tetragonal Ba₂S₃ in I4₁md by an estimate of the branch point (r2SCAN) → charge neutrality level (CNL) measured from the top of the valence band 1.22 eV